r2SCAN+U gives monoclinic NaSr6Ni3O12 in C2 a maximum magnetic moment on an individual atom of 1.95 μB and a saturation magnetisation μ_0M_s of 0.12 T.
r2SCAN+U gives monoclinic CuCoF3 in C2/m a maximum magnetic moment on an individual atom of 2.63 μB, a saturation magnetisation μ_0M_s of 0.00 T and an E(lowest non-FM order) − E(FM) of -24 meV per magnetic atom.
r2SCAN+U gives rhombohedral MgMn2MoO6 in R-3m a maximum magnetic moment on an individual atom of 3.12 μB, a saturation magnetisation μ_0M_s of 0.00 T and an E(lowest non-FM order) − E(FM) of -35 meV per magnetic atom.
Experiment gives BaCoF4 (Cmc21) an ordered moment of 3.4 μB (for Co, 4.7 K). r2SCAN predicts that orthorhombic BaCoF4 in Cmc21 has a maximum magnetic moment on an individual atom of 2.57 μB, a saturation magnetisation μ_0M_s of 0.00 T and an E(lowest non-FM order) − E(FM) of -42 meV per magnetic atom.
Measurements on ZnNiFe4O8 (Fd-3m) find a saturation magnetisation of 0.37 T (Ferroxcube ferrite, nominal composition). r2SCAN+U predicts that cubic ZnNiFe4O8 in F-43m has a maximum magnetic moment on an individual atom of 4.02 μB, a saturation magnetisation μ_0M_s of 1.39 T and an E(lowest non-FM order) − E(FM) of -35 meV per magnetic atom.
r2SCAN predicts that tetragonal Ca4SiO2 in I4/mmm (remark: the magnetic order is undecided) has a maximum magnetic moment on an individual atom of 0.26 μB, a saturation magnetisation μ_0M_s of 0.03 T and an unsigned degree of spin polarisation at EF of 29 %.
r2SCAN gives orthorhombic Pr3NiTe in Cmcm (remark: 4f moments left out; the magnetic order is undecided) a maximum magnetic moment on an individual atom of 0.06 μB, a saturation magnetisation μ_0M_s of 0.03 T and an unsigned degree of spin polarisation at EF of 35 %.
r2SCAN gives cubic Gd2HgS4 in Fd-3m (remark: the magnetic order is undecided) a maximum magnetic moment on an individual atom of 6.96 μB, a saturation magnetisation μ_0M_s of 0.00 T and an E(lowest non-FM order) − E(FM) of -2 meV per magnetic atom.
r2SCAN gives GdNi2Al in Pmma (remark: the magnetic order is undecided) a maximum magnetic moment on an individual atom of 7.04 μB, a saturation magnetisation μ_0M_s of 0.00 T, an unsigned degree of spin polarisation at EF of 0.00 % and an E(lowest non-FM order) − E(FM) of -3 meV per magnetic atom.
r2SCAN+U gives GeRu2O7 in C2/c a maximum magnetic moment on an individual atom of 1.27 μB, a saturation magnetisation μ_0M_s of 0.00 T and an E(lowest non-FM order) − E(FM) of -315 meV per magnetic atom.
r2SCAN+U gives triclinic Ti2Si2O7 in P-1 a maximum magnetic moment on an individual atom of 0.71 μB, a saturation magnetisation μ_0M_s of 0.00 T and an E(lowest non-FM order) − E(FM) of -3 meV per magnetic atom.
r2SCAN+rVV10 gives orthorhombic V3NiSb5 in Fmmm a maximum magnetic moment on an individual atom of 1.97 μB, a saturation magnetisation μ_0M_s of 0.00 T, an unsigned degree of spin polarisation at EF of 0.00 % and an E(lowest non-FM order) − E(FM) of -194 meV per magnetic atom.